DFT results

formula & symmetry & system & method & remark & result & measured \\
\hline
SnNb2O7 & C2/c & - & r2SCAN meta-GGA & - & density 5.72 g/cm³; energy above competing phases 4 meV/atom; cohesive energy 6.18 eV/atom & - \\
CaBe$_{2}$N$_{2}$ & I4/mcm & - & HSE06 hybrid DFT & - & calculated band gap 3.68 eV & - \\
Rh$_{3}$AgCu$_{2}$Al$_{2}$ & Pmmm & - & DFT (PBEsol) & - & elastic Debye temperature 404.3 K & - \\
TiCo$_{2}$Al$_{2}$ & I4/mmm & P = 2 GPa & HSE06 hybrid DFT & doubtful: it relaxed to a cell whose proportions differ from the given one's by over 8% & volume 13.7 Å³ per atom & - \\
Li8Sb2Te & Immm & - & r2SCAN meta-GGA & - & electrons per atom (filled shells, Te 5p) 5.3; band centre from the valence band top (filled shells, Te 5p) -3.00 eV & - \\
InSBr (indium thiobromide) & P3m1 & - & HSE06 hybrid DFT & - & calculated band gap 3.26 eV & - \\
K$_{2}$TeS$_{3}$ (potassium trithiotellurite) & P2$_{1}$/c & conduction electrons & HSE06 + SOC & - & highest power factor over relaxation time (300 K) 17 ×10¹⁰ W/(m K² s); highest power factor over relaxation time (600 K) 23 ×10¹⁰ W/(m K² s); highest power factor over relaxation time (900 K) 26 ×10¹⁰ W/(m K² s) & - \\
ScZrFeNi & P4mm & - & r2SCAN + SOC & - & orbital moments (spins along a, Ni) 0.014 μB & - \\
LiTl$_{2}$AgTe$_{2}$ & Ibam & - & r2SCAN+rVV10 & - & electron mass (along b) 0.18 m_e; electron mass (along a) 0.19 m_e; electron mass (along c) 0.65 m_e & - \\
Li$_{4}$ZrF$_{8}$ & Pnma & - & r2SCAN meta-GGA & - & distance to the next valence band 0.00 eV & - \\
CsPa$_{2}$Cl$_{8}$ & P$\bar{1}$ & - & r2SCAN+rVV10 shifted to the HSE06 gap & - & calculated onset above band gap 0.00 eV & - \\
PbVO3 & P4mm & - & r2SCAN+U & - & isochoric specific heat at 298 K 0.324 J/(g K) & - \\
NaMgAlIrO6 & P312 & - & r2SCAN+rVV10 & - & volume 12.4 Å³ per atom & - \\
SrSn & Cmcm & - & r2SCAN meta-GGA & - & absorption of a small sphere in water (400 to 700 nm) 13 μm²/μm³; absorption of a small sphere in water (700 to 1350 nm) 4.1 μm²/μm³ & - \\
Cu2ZnGeTe4 & I-4 & Mg on Cu's site, site 2c at 0 0.5 0.25 & HSE06 hybrid DFT & further charges may be stable & transition level above valence band (+1/0) 0.53 eV; transition level below conduction band (+1/0) 0.01 eV & - \\
La2Cu3Ga & Imm2 & - & r2SCAN meta-GGA & - & colour CIELAB (L*) 80; colour CIELAB (a*) 0.00; colour CIELAB (b*) 7; colour CIELAB (C*) 7 & - \\
C$_{18}$H$_{36}$La$_{2}$O$_{18}$S$_{6}$ & P$\bar{1}$ & (01$\bar{1}$) surface plane, top layer H (out of CH$_{2}$), then H (out of H$_{2}$S), a half layer of H, HS (out of H$_{2}$S), O, CH (out of CH$_{2}$) and CO, from the bulk band edges & HSE06 hybrid DFT & - & surface ionization energy 6.00 eV & - \\
cubic Pb$_{2}$MgTeO$_{6}$ & - & - & r2SCAN meta-GGA & has imaginary modes & most imaginary phonon frequency -104 cm-1; highest phonon frequency 769 cm-1 & - \\
Hf2ON2 & P1 & - & DD-r2SCANH with spin-orbit coupling & - & calculated band gap 3.38 eV & - \\
Y$_{4}$Cu$_{2}$ZnAl & R$\bar{3}$m & - & r2SCAN meta-GGA & - & electrons per atom (filled shells, Y 4d) 2.2; band centre from the Fermi level (filled shells, Y 4d) -1.90 eV; electrons per atom (filled shells, Cu 3d) 9.7; band centre from the Fermi level (filled shells, Cu 3d) -2.97 eV; electrons per atom (filled shells, Zn 3d) 9.9; band centre from the Fermi level (filled shells, Zn 3d) -7.26 eV & - \\
K(NH$_{3}$)$_{2}$NH$_{2}$ & C222$_{1}$ & conduction electrons & r2SCAN + SOC & - & Seebeck coefficient at 300 K (doping 1e+18 per cm³) -398 μV/K; Seebeck coefficient at 300 K (doping 1e+19 per cm³) -208 μV/K; Seebeck coefficient at 300 K (doping 1e+20 per cm³) -66 μV/K & - \\
Ba$_{4}$PdO$_{6}$ & R$\bar{3}$c & - & r2SCAN + SOC & - & undoped conductivity over relaxation time (a, 900 K) 0.00029 ×10¹⁸ per Ω m s; undoped conductivity over relaxation time (c, 900 K) 0.00049 ×10¹⁸ per Ω m s & - \\
LaCuZnAl$_{2}$ & Imm2 & - & r2SCAN meta-GGA & - & field gradient Vzz (La) 7.31 ×10²¹ V/m²; field gradient's asymmetry (La) 0.12; quadrupole coupling size (La) 36.4 MHz; highest NQR line (La) 7.79 MHz; field gradient Vzz (Cu) 0.93 ×10²¹ V/m²; field gradient's asymmetry (Cu) 0.39 & - \\
CoRuIr6 & P4/mmm & - & r2SCAN + SOC & - & magnetic anisotropy constant 1.93 MJ/m³; magnetic anisotropy energy 1.3 meV per magnetic atom & - \\
AgNi$_{2}$Cu$_{3}$ & P6/mmm & - & r2SCAN+rVV10 & - & formation energy 0.24 eV per atom & - \\
BaAuZnGa$_{2}$ & I$\bar{4}$m2 & - & r2SCAN meta-GGA & - & electrons per atom (filled shells, Ba 5p) 6.0; band centre from the Fermi level (filled shells, Ba 5p) -13.39 eV; electrons per atom (filled shells, Au 5d) 9.6; band centre from the Fermi level (filled shells, Au 5d) -4.77 eV; electrons per atom (filled shells, Zn 3d) 10; band centre from the Fermi level (filled shells, Zn 3d) -7.36 eV & - \\
YInTe$_{3}$ & Ama2 & - & r2SCAN+rVV10 & - & exfoliation energy 10.5 meV/Å²; exfoliation energy 34 meV/atom; exfoliation energy from a better stacking 14.8 meV/Å² & - \\
AlSb (aluminium antimonide) & F$\bar{4}$3m & - & r2SCAN meta-GGA & - & Frohlich binding (hole) 5 meV; Frohlich binding (electron) 5 meV & - \\
CuAlCr$_{4}$Se$_{8}$ & F$\bar{4}$3m & - & r2SCAN meta-GGA & - & mean phonon frequency (Cu) 125 cm-1; mean phonon frequency (Al) 296 cm-1; mean phonon frequency (Cr) 226 cm-1; mean phonon frequency (Se) 162 cm-1 & - \\
LiCaBi & Pnma & - & r2SCAN+rVV10 & - & energy above hull 0.0 meV/atom; cohesive energy 3.10 eV/atom; density 5.53 g/cm³; formation energy with spin-orbit coupling -0.943 eV/atom & - \\
Mg2NiZn & Fm-3m & - & r2SCAN meta-GGA & - & formation energy -0.09 eV per atom & - \\
NiAl$_{2}$O$_{4}$ (nickel aluminum oxide) & Cm & - & HSE06 hybrid DFT & - & calculated band gap 3.92 eV & NiAl2O4 (spinel, Fd-3m): optical gap = 3.34 eV (ceramic, 298 K, UV-Vis absorption) \\